Computed values

crystal  symmetry  theory  remark  result
Pb9Gd2La  P-3m1  HISS  -  unit cell volume (Z = 1) 349.2 Å³; volume per atom 29.10 Å³
TaGd6O12  R-3  r2SCAN  -  unit cell volume (hexagonal axes, Z = 3) 802.3 Å³; volume per atom 14.08 Å³
AgCo  Cmmm  PBEsol  -  unit cell volume 55.45 Å³; number of formula units Z 2
Fe5VC2  P2_1  r2SCAN  doubtful  unit cell volume 158.4 Å³; number of formula units Z 2
ordered Ga0.25Al0.75As0.5P0.25Sb0.25  Pm  HSE06  -  unit cell volume (8 atoms) 190.6 Å³; volume per atom 23.82 Å³
Cu  -  LDA  -  unit cell volume (4 atoms) 43.48 Å³
alpha-AgGaO2  R-3m  PET-OMat-S (machine-learned potential)  -  unit cell volume (hexagonal axes) 150.1 Å³; number of formula units Z 3
NaBi6O20As4  P-1  r2SCAN  -  unit cell volume (31 atoms) 443.9 Å³
Bi2MgSrRb2  P-4m2  MACE-MPA-0 (machine-learned potential)  -  unit cell volume 249.1 Å³; number of formula units Z 1
NbNaO3  I4/m  r2SCAN  -  unit cell volume 631.6 Å³; number of formula units Z 8
ZnCdPb6Se8  P2/m  PET-OMAD-S (machine-learned potential)  -  unit cell volume 419.0 Å³; number of formula units Z 1
Ag2Ca3F8  P2/m  r²SCAN+D3(BJ)-ATM  -  unit cell volume (Z = 1) 232.6 Å³; volume per atom 17.90 Å³
AlSe  Cmcm  HSE06+D3  -  unit cell volume 406.6 Å³; number of formula units Z 8
Cd2GeS4  I-42m  HSE06  -  unit cell volume (14 atoms) 359.8 Å³
Sn2Cu2Ca  I4/mmm  r²SCAN-L  -  unit cell volume 216.6 Å³; number of formula units Z 2
cubic Laves phase LaAl2  Fd-3m  r2SCAN  -  unit cell volume 537.5 Å³; number of formula units Z 8; volume per atom 22.39 Å³
CdPb4Se2Te3  I4mm  GFN1-xTB (tight binding)  -  unit cell volume (Z = 2) 567.5 Å³
TaLi4N3  Ibca  r2SCAN  -  unit cell volume (Z = 8) 666.2 Å³
TiHg7Ag16Si8O32  P1  r2SCAN  -  unit cell volume 912.0 Å³; number of formula units Z 1
PtBa2P2  C2/m  r²SCAN+rVV10  -  unit cell volume (Z = 4) 527.6 Å³
La2O3  R-3c  r2SCAN  -  unit cell volume (hexagonal axes, Z = 6) 528.8 Å³; volume per atom 17.63 Å³
ZrPbTl2S4  C2/c  r²SCAN+rVV10  -  unit cell volume (32 atoms) 812.8 Å³
carlinite (Tl2S)  -  PBEsol  -  unit cell volume (hexagonal axes) 2290 Å³; number of formula units Z 27
SnGaLiSe4  I-4  r2SCAN  -  unit cell volume 373.5 Å³; number of formula units Z 2